compound  space group  method  remark  result
GeSSe  #3  rev-vdW-DF2  doubtful: it relaxed to a cell whose proportions differ from the given one's by over 8%  unit cell volume 73.01 Å³; number of formula units Z 1; volume per atom 24.34 Å³
lithium iridium sulfide LiIrS$_2$  #164  HSE06  -  volume of the conventional unit cell (Z = 1) 63.05 Å³
SmZrF7  P21  r2SCAN  -  unit cell volume (18 atoms) 291.1 Å³; volume per atom 16.17 Å³
CaHf(BO$_3$)$_2$  #148  LDA  -  cell volume (hexagonal axes, Z = 3) 323.1 Å³
Sn3Pb5O12  P1  r2SCAN  -  unit cell volume 297.6 Å³; number of atoms in the cell 20
TaWCN  #6  r2SCAN  -  cell volume V (Z = 2) 85.05 Å³
MgPt$_4$Pd$_4$ intermetallic  #139  MACE-MPA-0 (machine-learned potential)  -  unit cell volume 278.7 Å³; number of formula units Z 2
lithium barium gallium phosphide LiBaGaP$_2$  #12  PBEsol  -  unit cell volume 428.7 Å³; number of atoms in the cell 20
barium neodymium zinc oxide BaNd$_2$ZnO$_5$  #140  r2SCAN+D3  -  cell volume V (Z = 4) 524.5 Å³
SrYIr$_4$ intermetallic  #216  PET-MAD-S 1.6 (machine-learned potential)  -  unit cell volume (Z = 4) 441.6 Å³; volume per atom 18.40 Å³
perovskite CaZrS$_3$  -  r2SCAN  -  conventional cell volume 445.2 Å³; number of formula units Z 4
nickel titanium oxide Ni$_2$Ti$_3$O$_8$  #12  SevenNet-l3i5 (machine-learned potential)  -  unit cell volume (26 atoms) 284.3 Å³